Simulation summary

crystal; symmetry; theory; result
CoNiCu; P3m1, #156; GGA-PBE; "unit cell volume 33.69 Å³; number of atoms in the cell 3"
Sc2SiGeO7; P21; rigid-ion Morse (force field); "unit cell volume 264.2 Å³; number of atoms in the cell 22"
Li2ZnSeS; P3m1, #156; r²SCAN; "unit cell volume 89.25 Å³; number of formula units Z 1"
Mo2NiGa; F-43m, #216; HSEsol; "unit cell volume (Z = 4) 220.3 Å³; volume per atom 13.77 Å³"
Li2AlBSe4; I-4, #82; r²SCAN; "unit cell volume 330.4 Å³; number of formula units Z 2"
ZrSc2Pt3In3; Amm2, #38; GGA-PBEsol; unit cell volume (Z = 2) 340.6 Å³
MgBi2O5; Cmcm, #63; MACE-MPA-0 (machine-learned potential); "unit cell volume 518.3 Å³; number of formula units Z 4"
Ge3C; P63mc, #186; GFN1-xTB (tight binding); unit cell volume (8 atoms) 148.6 Å³
Bi4AsO4Br; C2/m; SevenNet-l3i5 (machine-learned potential); unit cell volume (20 atoms) 406.9 Å³
Li2C2N8·2H2O; P-1, #2; r²SCAN+D4; "unit cell volume (18 atoms) 178.0 Å³; volume per atom 9.890 Å³"
Ba2CuO2Cl; R-3m, #166; r²SCAN; "unit cell volume (hexagonal axes) 450.7 Å³; number of formula units Z 3"
HfSn3O8; C2/m, #12; GGA-PBEsol; unit cell volume (24 atoms) 293.9 Å³
Te2SeSO8; Cm; r²SCAN; unit cell volume (Z = 2) 369.0 Å³
BaHfAs2O8; C2/m; r²SCAN; "unit cell volume (Z = 2) 381.3 Å³; volume per atom 15.89 Å³"
half-Heusler TiPtGe; -; PBE0; "unit cell volume 208.3 Å³; number of formula units Z 4"
Rb2VF6; Immm, #71; r²SCAN+U; "unit cell volume 310.0 Å³; number of atoms in the cell 18"